compound, space group, system, theory, remark, maximum S²σ/τ at room temperature [×10¹⁰ W/(m K² s)], maximum S²σ/τ at 600 K [×10¹⁰ W/(m K² s)], maximum S²σ/τ at 900 K [×10¹⁰ W/(m K² s)]
AgInSnS4, Imma, electrons, r2SCAN with spin–orbit coupling, "The undoped crystal's own electrons and holes change the coefficient by 10 μV/K or more up to 10¹⁸ per cm³ at 900 K, and the second set's often at heavier doping and lower temperature too. Those values hang on the gap, and on giving electrons and holes the same relaxation time. r2SCAN usually makes a gap too narrow. HSE06 gives these bands a gap of 1.45 eV", 3.1, 11, 21
Ca1 O4 Zn3, Amm2, free carriers (electrons), r2SCAN with spin–orbit coupling, -, 2.1, 5.7, 10
Ag1 In1 S1 Se1, I2_12_12_1, free carriers (electrons), r2SCAN with spin–orbit coupling, "The undoped crystal's own electrons and holes change the coefficient by 10 μV/K or more up to 10¹⁸ per cm³ at 900 K, and the second set's often at heavier doping and lower temperature too. Those values hang on the gap, and on giving electrons and holes the same relaxation time. r2SCAN usually makes a gap too narrow. HSE06 gives these bands a gap of 1.23 eV", 1.2, 3.4, 6.2
Ga1 In1 O5 Sr2, Cmc2_1, free carriers (electrons), HSE06 with spin–orbit coupling, -, 2.4, 6.6, 12